Computed values

crystal; symmetry; measured; functional; remark; result
tetragonal Zn₄SnSb; P4/mmm, no. 123; -; MACE-MPA-0 (machine-learned potential); -; formation energy per atom 0.10 eV/atom
BaTi₀.₅Sn₀.₅O₃–LaScO₃ heterointerface, strained to KTaO₃ (001); -; -; a dielectric-dependent hybrid + SOC; -; "valence-band offset (BaTi0.5Sn0.5O3 minus LaScO3) -0.306 eV; theoretical energy gap of BaTi0.5Sn0.5O3 5.019 eV; theoretical energy gap of LaScO₃ 6.200 eV"
orthorhombic Sc₃Bi₂S; Immm, no. 71; -; GGA-PBEsol; -; mean atomic volume 23.0 A^3/atom
monoclinic CoGeTe; P2₁/c, no. 14; CoGeTe (orthorhombic, Pbca): band gap = 0.6 eV (approximate); HSE; -; theoretical energy gap 0.65 eV
monoclinic (NH₄)₂Pt(C₂O₄)₂·2H₂O; P2₁/c, no. 14; -; r2SCAN+rVV10; -; mean atomic volume 9.1 A^3/atom
orthorhombic Co₃PdZr₂Si₄; C222, no. 21; -; GGA-PBEsol; -; "density of electronic states g(E) within roughly 0.4 eV on either side of the Fermi level 0.602 states/eV per atom; Voigt–Reuss–Hill shear modulus 102.6 GPa; polycrystalline Young's modulus (Hill) 261.5 GPa; largest normal-mode wavenumber at the simulation cell's Brillouin-zone center 516.3 cm^-1; mixing energy relative to Co₂ZrSi₂ and Pd₂ZrSi₂ in the I4/mmm structure 26.98 meV atom⁻¹; ν_H 0.275"
orthorhombic Ag₉Li; Pmmm, no. 47; -; GGA-PBEsol; -; mean atomic volume 16.5 A^3/atom
hexagonal BaPtO₃ (barium platinate); P6₃22, no. 182; -; GGA-PBEsol; doubtful; electron band mass 2.09 m_e